DFT results

formula, space group, theory, remark, result
Pm-3m FeCo(110) on P42/mnm SnO2(100), -, r2SCAN+rVV10, this method failed a lab check: work of separation, separation work 2.45 J m-2
Cu₃ZnCo₄O₁₂, Im3̄, r2SCAN+U, -, N_3d(E_F) of Cu in states/(eV·Cu atom) 0.018; N_3d(E_F) of Zn in states/(eV·Zn atom) 0.020; N_3d(E_F) of Co in states/(eV·Co atom) 0.48; N_2p(E_F) of O in states/(eV·O atom) 0.37